Computed values

- NdCrB4 in #55: r2SCAN elastic tensor component C44 202 GPa, elastic tensor component C55 201 GPa, elastic tensor component C66 190 GPa
- TiCo in #62, (100) surface plane, 13.0 Å thick: r2SCAN WF 3.38 eV
- Rb2CaVF6 in Fm-3m: r2SCAN+SOC local orbital moment on V for spin quantisation along the c axis -0.025 Bohr magnetons, orbital moment of V for a-axis magnetisation -0.025 Bohr magnetons
- BaHI in #129, neutral missing Ba atom, Ba-rich: r2SCAN+rVV10 ΔE_f 4.10 eV